## Y6ZnGeN8 [P-42m, tetragonal]
r2SCAN results
volume: 16.5 Å³ per atom

## SrLa2Co3O9 [C2/c]
r2SCAN+U results
nearest neighbours (Co–O): 1.83 Å
nearest neighbours (La–O): 2.45 Å
nearest neighbours (Sr–O): 2.54 Å

## intermetallic CaLaAu4 [I-4m2, tetragonal]
r2SCAN results
remark: elastically unstable
elastic constant (C11): 85.7 GPa
elastic constant (C12): 62.9 GPa
elastic constant (C13): 67.7 GPa
elastic constant (C33): 136 GPa
elastic constant (C44): -17.3 GPa
elastic constant (C66): 29.8 GPa

## C14H4N4O2S2 [P21/c, monoclinic]
r2SCAN+rVV10 shifted to the HSE06 gap results
refractive index at long wavelengths: 2.17
electronic permittivity: 4.71
refractive index at 589 nm: 2.45
birefringence at long wavelengths: 0.720
birefringence at 589 nm: 0.963
onset of direct absorption at 1 per μm: 2.62 eV

## yttrium copper oxide Y2CuO4 [I4/mmm, tetragonal]
PBEsol results
elastic constant C33: 258.6 GPa
elastic constant C44: 29.64 GPa
Poisson's ratio (Hill average): 0.320
longitudinal speed of sound in a polycrystal: 6.407 km/s
transverse speed of sound in a polycrystal: 3.296 km/s
elastic Debye temperature: 479.1 K

## Nb2InC MAX phase [P63/mmc]
r2SCAN results
rms displacement at 298 K (Nb, c): 0.054 Å
rms displacement at 298 K (Nb, perpendicular to c): 0.056 Å
rms displacement at 298 K (In, c): 0.062 Å
rms displacement at 298 K (In, perpendicular to c): 0.083 Å
rms displacement at 298 K (C, c): 0.069 Å
rms displacement at 298 K (C, perpendicular to c): 0.063 Å

## strontium copper gold phosphide Sr2CuAuP2 [P-6m2, hexagonal]
r2SCAN results
reflectance (450 nm): 45 %
reflectance (550 nm): 45 %
reflectance (633 nm): 42 %
reflectance (650 nm): 40 %

## zirconium molybdenum silicide ZrMoSi [Pnma, orthorhombic], +2% biaxial strain in the (100) plane
LDA results
calculated band gap: 0.00 eV